Simulation summary

Co2Al3 (P-3m1); r2SCAN meta-GGA; conventional cell volume 66.58 Å³; number of atoms in the cell 5; volume per atom 13.32 Å³
NaAcPo2 (R-3m); PET-MAD-S 1.6 (machine-learned potential); unit-cell volume (hexagonal axes) 461.6 Å³; number of atoms in the cell 12
C8H12O2 (P21/c); r²SCAN+rVV10; unit cell volume 322.1 Å³; number of atoms in the cell 44
Na3As-type Na3Sb; B3LYP; cell volume V (8 atoms) 238.1 Å³; volume per atom 29.76 Å³
CuAu-ordered GaAlAs2; DFT (PBE); cell volume 94.61 Å³; number of formula units Z 1
SrCaSnCl6 (P42nm); r²SCAN+rVV10; unit-cell volume 552.6 Å³; number of formula units Z 2
ScGaO3 (C2/m); MACE-MPA-0 (machine-learned potential); volume of the conventional unit cell (Z = 4) 242.6 Å³
MgHfAl2 (P4/mmm); r2SCAN meta-GGA; cell volume 71.72 Å³; number of formula units Z 1; volume per atom 17.93 Å³
SnSi2CO8 (P-4m2); DFT (PBEsol); cell volume (12 atoms) 208.2 Å³
CsRbPb2STe2 (Cm); MACE-MPA-0 (machine-learned potential) (remark: doubtful: it relaxed to a cell whose proportions differ from the given one's by over 8%); volume of the unit cell (14 atoms) 631.3 Å³
Hf2S3Te (P3m1); rev-vdW-DF2; volume of the unit cell 143.4 Å³; number of formula units Z 1
Al2PAs (I-42d); GFN1-xTB (tight binding); cell volume V 343.1 Å³; number of formula units Z 4